Computed values

| formula | symmetry | functional | result |
|---|---|---|---|
| SnCdO3 | R3m | GGA-PBEsol | cell volume (hexagonal axes, Z = 3) 199.2 Å³ |
| Zn2Ba4N2SbAs | Pm | PET-OMat-S (machine-learned potential) | volume of the unit cell (Z = 1) 283.1 Å³; volume per atom 28.31 Å³ |
| NbNi | P4/mmm | GGA-PBEsol | conventional cell volume (Z = 1) 27.49 Å³ |
| PdNiPt2Si2 | P-4m2 | GGA-PBEsol | volume of the unit cell 80.58 Å³; number of atoms in the cell 6 |